DFT results

* Al₇ScN₈ (Cm), Cr substituting for Sc, growth conditions giving the lowest defect formation energy: r2SCAN with HSE06 band edges formation energy at the VBM for charge state +3 -4.12 eV, formation energy at the VBM for charge state +2 -3.67 eV, formation energy at the VBM for charge state +1 -2.74 eV, formation energy at the VBM for charge state 0 0.45 eV, formation energy at the VBM for charge state -1 4.60 eV, formation energy at the VBM for charge state -2 9.78 eV
* A-type lanthanum oxide, interstitial Cl atom, growth conditions giving the lowest defect formation energy: r2SCAN with HSE06 band edges formation energy at the VBM for charge state +2 0.30 eV, formation energy at the VBM for charge state +1 2.57 eV, formation energy at the VBM for charge state 0 3.57 eV, formation energy at the VBM for charge state -1 5.71 eV
* α-vanadium pentoxide, Cl substituting for O, 4e site at (0.25, 0.1, 0.49), most favorable growth conditions for the defect: r2SCAN+rVV10 with HSE06 band edges (remark: further charges may be stable) formation energy at the VBM for charge state 0 1.77 eV
* SrSnO₃ (strontium stannate) (Imma), interstitial H atom, growth conditions giving the lowest defect formation energy: r2SCAN with HSE06 band edges (remark: The perfect crystal gains by a distortion that a defect or a carrier set off in another calculation, so it is probably unstable at 0 K, and these numbers are for the undistorted form) formation energy at the VBM for charge state +1 -1.63 eV, formation energy at the VBM for charge state 0 1.82 eV
* Pd₃Ta₂Se₈ (Pbam), Ni substituting for Ta, growth conditions giving the lowest defect formation energy: r2SCAN with HSE06 band edges formation energy at the VBM for charge state -1 2.71 eV, formation energy at the VBM for charge state -2 3.98 eV, formation energy at the VBM for charge state -3 5.42 eV
* C₆H₁₁N₃ (C2/c), N vacancy, 8f (0.22, 0.03, 0.06), at equilibrium with the competing phases the host would decompose into: r2SCAN+rVV10 with HSE06 band edges formation energy at the VBM for charge state +1 -1.21 eV, formation energy at the VBM for charge state 0 2.04 eV, formation energy at the VBM for charge state -1 4.91 eV
* ScY₅N₆ (C2/m), S substituting for N, lattice site 8j, frac. coords. 0.24 0.34 0.75, grown under conditions where the defect forms most readily: r2SCAN with HSE06 band edges formation energy at the VBM for charge state +1 -0.58 eV, formation energy at the VBM for charge state 0 0.49 eV
* Sr5CaAl2O8F2 (Fmm2), Sr vacancy, site 8d at 0.17 0 0.34, in the growth that favours it most: r2SCAN with HSE06 band edges (remark: further charges may be stable) formation energy at the VBM for charge state +4 4.38 eV, formation energy at the VBM for charge state +2 3.79 eV, formation energy at the VBM for charge state 0 3.69 eV, formation energy at the VBM for charge state -1 3.71 eV, formation energy at the VBM for charge state -2 5.24 eV
* In₂HgCu₂S₅ (Cm), Li substituting for Hg, growth conditions giving the lowest defect formation energy: r2SCAN with HSE06 band edges formation energy at the VBM for charge state 0 0.18 eV, formation energy at the VBM for charge state -1 0.60 eV
* GaCu₂BS₄ (I4̄), S vacancy, growth conditions giving the lowest defect formation energy: r2SCAN with HSE06 band edges (remark: further charges may be stable) formation energy at the VBM for charge state +2 1.11 eV, formation energy at the VBM for charge state 0 1.94 eV, formation energy at the VBM for charge state -1 3.78 eV, formation energy at the VBM for charge state -2 5.99 eV
* CaSr₂BN₃ (P4/mmm), Si substituting for B, growth conditions giving the lowest defect formation energy: r2SCAN with HSE06 band edges (remark: further charges may be stable) formation energy at the VBM for charge state 0 3.03 eV, formation energy at the VBM for charge state -1 3.51 eV, formation energy at the VBM for charge state -2 5.13 eV, formation energy at the VBM for charge state -3 7.12 eV
* Nb₇TaLi₈O₂₄ (R3), interstitial H atom, growth conditions giving the lowest defect formation energy: r2SCAN with HSE06 band edges formation energy at the VBM for charge state +1 -2.57 eV, formation energy at the VBM for charge state 0 1.73 eV, formation energy at the VBM for charge state -1 6.31 eV